Calculated properties

Compound	Space group	Functional	Remark	Result
K$_2$TlGdI$_6$	P2$_1$/c	r²SCAN+rVV10	-	unit cell volume (Z = 2) 848.6 Å³; volume per atom 42.43 Å³
IGZO (ZnInGaO$_4$)	R3m	r2SCAN	-	unit cell volume (hexagonal axes, 21 atoms) 245.3 Å³; volume per atom 11.68 Å³
BaSrZrSnO$_6$	F-43m	r2SCAN	-	unit-cell volume (40 atoms) 565.6 Å³
TiRh$_5$Ir$_4$	P4/mmm	r2SCAN	-	cell volume 280.0 Å³; number of formula units Z 2
Zr$_2$TiNi	P4mm	EAM (force field)	doubtful: it relaxed to a cell whose proportions differ from the given one's by over 8%	conventional cell volume (Z = 1) 72.36 Å³
Sc$_4$Sn$_2$C	I4/mmm	PBEsol	-	unit cell volume (Z = 2) 287.6 Å³
MgCd$_2$Ge$_3$As$_6$	C2	PBEsol	-	volume of the unit cell 597.2 Å³; number of atoms in the cell 24
Cr$_2$Ru$_3$Rh$_3$Zn$_4$	Pmmm	PBEsol	-	conventional cell volume 156.2 Å³; number of atoms in the cell 12